Computed values

Task: estimate the r²SCAN+rVV10 result for F-43m BeTe (110) on a P-4m2 AlGaAs2 (112) [zincblende (110)] substrate, lattice match 4.
Answer: interfacial work of separation 0.54 J m⁻², shortest interfacial contact distance 2.24 Å and interface dipole Δ -0.16 eV

Task: estimate the r²SCAN+rVV10 result for Fd-3m C (100) on a Pmc21 AlInN2 (100) [wurtzite (11-20)] substrate.
Answer: interfacial work of separation 4.39 J m⁻² and shortest interfacial contact distance 1.30 Å

Task: estimate the r²SCAN+rVV10 result for Cc Ga2Se3 (010) on a Fm-3m BaO (100) substrate.
Answer: interfacial work of separation 0.819 J m⁻², shortest interfacial contact distance 1.83 Å and interface dipole Δ 2.50 eV

Q: What does r²SCAN+rVV10 give for P-3c1 Mg4Nb2O9 (0001) on a F-43m CdTe (111)B substrate?
A: The interfacial work of separation is 0.75 J m⁻², the shortest interfacial contact distance is 2.23 Å and the interface dipole Δ is -0.49 eV.

Q: What does r²SCAN+rVV10 give for R-3m MgCN2 (01-12) on a P63/mmc MoSe2 (0001) substrate?
A: The interfacial work of separation is 0.34 J m⁻², the shortest interfacial contact distance is 3.25 Å and the interface dipole Δ is -0.02 eV.

Q: What does r²SCAN+rVV10 give for P4/nmm BiOCl (001) on a R-3m RbYS2 (11-20) substrate?
A: The interfacial work of separation is 0.329 J m⁻², the shortest interfacial contact distance is 2.90 Å and the interface dipole Δ is 0.393 eV.

Q: What does r²SCAN+rVV10 give for Cmc21 Ca3Ti2O7(100) on P-4m2 Ga2AsP(001) [zincblende (100)]?
A: The interfacial work of separation is 1.24 J m⁻², the shortest interfacial contact distance is 1.90 Å and the interface dipole Δ is -2.66 eV.

Task: estimate the r²SCAN+rVV10 result for P42/mnm IrO2 (100) on a P-4m2 CdZnTe2 (112) [zincblende (110)] substrate, lattice match 3 (remark: this method failed a lab check: work of separation).
Answer: interfacial work of separation 1.26 J m⁻²

Task: estimate the r²SCAN+rVV10 result for F-43m GaAs (110) on a Fm-3m CaO (100) substrate.
Answer: interfacial work of separation 0.464 J m⁻², shortest interfacial contact distance 1.92 Å and interface dipole Δ 1.82 eV

Task: estimate the r²SCAN+rVV10 result for Fd-3m LaNi2 (111) on a P63mc AlN (10-10) substrate, lattice match 2 (remark: this method failed a lab check: work of separation).
Answer: interfacial work of separation 2.21 J m⁻²

Task: estimate the r²SCAN+rVV10 result for Fm-3m HoS(100) on Pm-3m ZrIr3(100).
Answer: interfacial work of separation 3.51 J m⁻², shortest interfacial contact distance 2.89 Å and ΔΦ (HoS relative to ZrIr3) -2.78 eV

Task: estimate the r²SCAN+rVV10 result for Im-3m Nb(111) on R-3 MnTiO3(0001) (remark: this method failed a lab check: work of separation).
Answer: interfacial work of separation 2.36 J m⁻²